DFT results

BeAl2TiO6 (space group P21, #4) was studied in r2SCAN, where its volume of the unit cell equals 176.4 Å³ and its number of atoms in the cell equals 20.
Ba4AgHgSnSb (space group R3m, #160) was studied in r2SCAN+rVV10, where its unit cell volume (hexagonal axes) equals 862.8 Å³, its number of formula units Z equals 3 and its volume per atom equals 35.95 Å³.
In2AlGaSe4 (space group P1, #1) was studied in r2SCAN, where its unit cell volume (8 atoms) equals 219.8 Å³.
K3NaSn3Se8 (space group P4/nbm, #125) was studied in r2SCAN, where its volume of the unit cell equals 935.4 Å³ and its number of formula units Z equals 2.
Within LDA, Sr3Te2O9 (space group R-3c) is found to have a volume of the conventional unit cell (hexagonal axes, Z = 6) of 1087 Å³.
defect chalcopyrite ZnGa2S4 was studied in r2SCAN, where its volume of the conventional unit cell (Z = 2) equals 293.3 Å³.
Within SevenNet-0 (machine-learned potential), MgCd2Zn5Te8 (space group P3m1, #156) is found to have a volume of the unit cell of 508.5 Å³, a number of atoms in the cell of 16 and a volume per atom of 31.78 Å³.
Ba3Ag3Sn (space group C2/m, #12) was studied in r2SCAN, where its cell volume V (Z = 4) equals 992.9 Å³ and its volume per atom equals 35.46 Å³.